Computed values

When Nb₂Co [I4/mcm] is calculated with PET-OMat-S (machine-learned potential), the volume of the unit cell (12 atoms) is 188.3 Å³.
We ran PET-MAD-S 1.6 (machine-learned potential) on ZrTiSi₂ [P2₁/m] and found that its unit cell volume is 130.6 Å³ and its number of atoms in the cell is 8.
We ran PBE on BiNbO₄ [Cmmm] and found that its unit cell volume (12 atoms) is 175.6 Å³.
We ran PBEsol on CaCuIn₂ [Cmcm] and found that its unit-cell volume (Z = 4) is 344.5 Å³ and its volume per atom is 21.53 Å³.
We ran PBE on Pt₂Cu₃Al₃ [P6̄m2] and found that its unit cell volume is 120.6 Å³ and its number of formula units Z is 1.
When Ga5P4As [Imm2] is calculated with LDA, the cell volume (20 atoms) is 410.0 Å³ and the volume per atom is 20.50 Å³.
When Ca₂La₂O₂S₃ [C2/m] is calculated with MACE-MPA-0 (machine-learned potential), the volume of the conventional unit cell is 421.7 Å³, the number of formula units Z is 2 and the volume per atom is 23.43 Å³.
When ZrNiGe [Pnma] is calculated with PET-OMat-S (machine-learned potential), the unit-cell volume (12 atoms) is 188.7 Å³.
When Rb2CrF4 [P21/c] is calculated with r2SCAN+U+rVV10, the conventional cell volume is 255.5 Å³ and the number of atoms in the cell is 14.
We ran r²SCAN on GdCu₆O₈I [Fm3̄m] and found that its conventional cell volume is 798.1 Å³ and its number of formula units Z is 4.
When La4Mg [I4/mmm] is calculated with r²SCAN, the unit cell volume is 358.3 Å³, the number of formula units Z is 2 and the volume per atom is 35.83 Å³.
When AlPd2Ga [Cmcm] is calculated with HSE06, the conventional cell volume is 229.9 Å³ and the number of formula units Z is 4.
We ran r²SCAN on beta-Ag₃VO₄ and found that its volume of the conventional unit cell (16 atoms) is 242.7 Å³.
We ran MS0 on D019 YMg₃ [P6₃/mmc] and found that its unit cell volume is 201.1 Å³ and its number of formula units Z is 2.
When SnHf₂SiO₈ [Immm] is calculated with TM, the unit cell volume (24 atoms) is 269.2 Å³.
When Al₄PAsSb₂ [I4̄] is calculated with LDA, the cell volume is 395.6 Å³ and the number of formula units Z is 2.
When BaSrAuP [F4̄3m] is calculated with r²SCAN, the volume of the unit cell is 458.2 Å³ and the number of atoms in the cell is 16.
We ran PBEsol on ZnSiO₃ [R32] and found that its unit-cell volume (hexagonal axes) is 267.4 Å³ and its number of formula units Z is 6.
When MgScPt₂Ga₂ [P3̄m1] is calculated with PBEsol, the conventional cell volume is 98.49 Å³ and the number of atoms in the cell is 6.
We ran PBE on Zn₂ZrTiO₆ [C2/m] and found that its conventional cell volume (20 atoms) is 256.2 Å³.
When PdSe₂Br₆ [P1̄] is calculated with r2SCAN+rVV10, the cell volume is 271.6 Å³ and the number of formula units Z is 1.
We ran r²SCAN on Ni₃PtAl₄ [Pmmm] and found that its conventional cell volume is 99.86 Å³, its number of formula units Z is 1 and its volume per atom is 12.48 Å³.
When La₃Mg₂Pt₂AuIn [Amm2] is calculated with r²SCAN, the cell volume (18 atoms) is 434.9 Å³.
We ran r2SCAN+rVV10 on SnTe [P6₃mc] and found that its cell volume is 262.2 Å³, its number of atoms in the cell is 8 and its volume per atom is 32.78 Å³.
When Pd2Ag3 [R-3m] is calculated with r²SCAN, the cell volume (hexagonal axes) is 242.9 Å³ and the number of atoms in the cell is 15.
We ran r2SCAN+rVV10 on Ge₂Bi₅ [P3] and found that its unit cell volume is 2527 Å³ and its number of formula units Z is 11.
When ZrWN₂ [Pnma] is calculated with r²SCAN, the volume of the unit cell is 177.0 Å³ and the number of atoms in the cell is 16.
We ran r²SCAN on La2MgZnN [P4/mmm] and found that its unit cell volume is 113.6 Å³, its number of formula units Z is 1 and its volume per atom is 22.71 Å³.
We ran r²SCAN on Ga4Al2PSb3As2 [P1] and found that its cell volume is 304.1 Å³ and its number of atoms in the cell is 12.
We ran vdW-DF-C09 on LiH₂N [Fddd] and found that its cell volume is 493.4 Å³ and its number of formula units Z is 16.
When OsAl₂B₂ [P4/mbm] is calculated with r²SCAN, the unit-cell volume is 103.9 Å³ and the number of formula units Z is 2.
When Ta₂MoCrN₄ [P6̄m2] is calculated with SevenNet-l3i5 (machine-learned potential), the unit cell volume is 84.24 Å³ and the number of formula units Z is 1.